Calculated properties

At the r2SCAN+rVV10 level, rhombohedral Bi₃SbSe₆ (space group R3m) shows a shear modulus of 21 GPa and a modulus of elasticity of 52 GPa.
According to r2SCAN+rVV10, Na2U2HfTe6 (space group C2/m) has a μ_0M of 0.19 T and a Fermi-level spin polarization of 100 %.
At the DFT (r2SCAN) level, Heusler TiFe2Sn (space group Fm-3m) (+1.8% shear strain between [001] and [110]) (remark: without LO-TO splitting) shows a highest phonon wavenumber at q = 0 (without LO–TO splitting) of 282 cm^-1.
At the r2SCAN+U+rVV10 level, NaCrCl4 (space group C2/c) shows a ΔE_hull of 52 meV/atom and a crystal density of 2.54 g/cm^3.